Computed values

1. Hf2Br6Cl [C2/m]: r2SCAN+rVV10 unit-cell volume 1073 Å³, number of formula units Z 4, volume per atom 29.81 Å³
2. Be₃SiB₂ [R3̄m]: r2SCAN unit-cell volume (hexagonal axes) 328.7 Å³, number of atoms in the cell 36
3. TiReS2Te2 [P3m1]: r2SCAN+D3(BJ)-ATM unit-cell volume (Z = 1) 135.5 Å³, volume per atom 22.58 Å³
4. MgCdZnTe₃ [P6₃mc]: SCAN+rVV10 unit-cell volume (12 atoms) 383.3 Å³
5. Ga₅Al₂ [C2/c]: r2SCAN unit-cell volume 501.2 Å³, number of formula units Z 4
6. RbMg₂InCl₆ [Fm3̄m]: HSE06+D3 unit-cell volume 966.4 Å³, number of formula units Z 4
7. 6H-PbI₂: r2SCAN+rVV10 unit-cell volume 381.4 Å³, number of formula units Z 3
8. HfCr2 [P63/mmc]: r2SCAN unit-cell volume 175.7 Å³, number of formula units Z 4
9. Mg₃Sb₂ [Pn3̄m]: r2SCAN unit-cell volume 290.0 Å³, number of formula units Z 2
10. Ti2CrZn [P4/mmm]: MACE-MPA-0 (machine-learned potential) unit-cell volume (4 atoms) 58.83 Å³, volume per atom 14.71 Å³
11. Ga2AlNAs2 [Cm]: PET-OMat-S (machine-learned potential) unit-cell volume (12 atoms) 226.1 Å³
12. bcc Cu: optB88-vdW unit-cell volume (2 atoms) 23.81 Å³, volume per atom 11.90 Å³
13. Bi₂WO₆ [P2/c]: HSE06 unit-cell volume 522.4 Å³, number of formula units Z 4
14. PmScSiO₅ [Pbca]: r2SCAN unit-cell volume (Z = 8) 787.2 Å³
15. AlIn₃O₆ [R3]: PBE unit-cell volume (hexagonal axes) 359.1 Å³, number of atoms in the cell 30
16. Mn2RhAuN [P4/mmm]: r2SCAN unit-cell volume (Z = 1) 65.30 Å³